Task: estimate the r2SCAN with HSE06 band edges result for the H interstitial (H_i) in β-LiAsSe2.
Answer: (+/-) level relative to the valence band maximum 0.92 eV and (+/-) level's depth below the conduction band minimum 0.37 eV

Q: What does HSE give for Cl at the S position (Cl_S) in DyPS4 (space group #142) (Wyckoff position 32g (0.09, 0.11, 0.0)) (remark: 4f levels left out)?
A: The (+/-) level relative to the valence band maximum is 1.84 eV and the (+/-) level's depth below the conduction band minimum is 1.37 eV.

Task: estimate the r2SCAN with HSE06 band edges result for a Ti-on-Bi antisite defect (Ti_Bi) in TiBi12O20 (space group #197) (remark: further charges may be stable).
Answer: (+/0) level relative to the valence band maximum 2.93 eV and (+/0) level's depth below the conduction band minimum 0.60 eV

Q: What does r2SCAN+rVV10 with HSE06 band edges give for vanadium at the Ge position in Ag2GeTeS2 (space group #44)?
A: The (0/-) level relative to the valence band maximum is 0.88 eV and the (0/-) level's depth below the conduction band minimum is 0.10 eV.

Task: estimate the PBE0 result for the complex formed by Sc at the Hf position and F at the O position (Sc_Hf–F_O) in monoclinic HfO2 (space group #14).
Answer: (+/0) level relative to the valence band maximum 0.60 eV and (0/-) level relative to the valence band maximum 6.08 eV

Task: estimate the HSE result for the H interstitial (H_i) in MgBi2O4 (space group #12).
Answer: (+/-) level relative to the valence band maximum 2.95 eV and (+/-) level's depth below the conduction band minimum 0.28 eV

Task: estimate the HSE result for the complex formed by the Li interstitial and Be at the Ga position (Li_i–Be_Ga) in monoclinic Ga2O3.
Answer: (+/0) level relative to the valence band maximum 0.52 eV and (+/0) level's depth below the conduction band minimum 3.67 eV

Q: What does HSE give for Ge at the Ga position (Ge_Ga) in Ga2Ru (space group #70)?
A: The (+/0) level relative to the valence band maximum is 0.58 eV and the (+/0) level's depth below the conduction band minimum is 0.00 eV.

Task: estimate the HSE result for interstitial Ta in 4H-SiC (space group P63mc).
Answer: (+/0) level relative to the valence band maximum 2.38 eV, (+/0) level's depth below the conduction band minimum 0.76 eV, (0/-) level relative to the valence band maximum 2.73 eV and (0/-) level's depth below the conduction band minimum 0.41 eV

Q: What does HSE give for a S vacancy (V_S) in Janus SnSeS (space group #156) (remark: further charges may be stable)?
A: The (2+/0) level relative to the valence band maximum is 0.93 eV and the (2+/0) level's depth below the conduction band minimum is 0.70 eV.

Task: estimate the DD-RSH-CAM result for N at the S position (N_S) in ThBa3Se5S2 (space group #44).
Answer: (+/0) level relative to the valence band maximum 0.54 eV, (+/0) level's depth below the conduction band minimum 2.41 eV, (0/-) level relative to the valence band maximum 1.70 eV and (0/-) level's depth below the conduction band minimum 1.25 eV

Task: estimate the r2SCAN with HSE06 band edges result for Mg at the Li position (Mg_Li) in MoLiRbO4 (space group #9) (remark: further charges may be stable).
Answer: (+/0) level relative to the valence band maximum 5.22 eV and (+/0) level's depth below the conduction band minimum 0.92 eV

Task: estimate the HSE result for a Se-on-B antisite defect (Se_B) in Cu2B2SeS3 (space group #5).
Answer: (2-/3-) level relative to the valence band maximum 2.22 eV and (2-/3-) level's depth below the conduction band minimum 0.35 eV

Task: estimate the HSE result for Mg at the In position (Mg_In) in InCuSeS (space group #9).
Answer: (0/-) level relative to the valence band maximum 0.05 eV and (0/-) level's depth below the conduction band minimum 0.95 eV

Task: estimate the HSE result for Ti vacancy in Bi2Ti2O7 (space group C2/m) (remark: further charges may be stable).
Answer: (3+/2+) level relative to the valence band maximum 0.57 eV, (3+/2+) level's depth below the conduction band minimum 3.28 eV, (2+/0) level relative to the valence band maximum 0.82 eV, (2+/0) level's depth below the conduction band minimum 3.03 eV, (0/-) level relative to the valence band maximum 1.46 eV and (0/-) level's depth below the conduction band minimum 2.39 eV

Q: What does HSE give for a Mg-on-Ge antisite defect (Mg_Ge) in olivine-type Mg2GeS4?
A: The (2+/0) level relative to the valence band maximum is 1.15 eV, the (2+/0) level's depth below the conduction band minimum is 2.35 eV, the (0/2-) level relative to the valence band maximum is 1.27 eV and the (0/2-) level's depth below the conduction band minimum is 2.23 eV.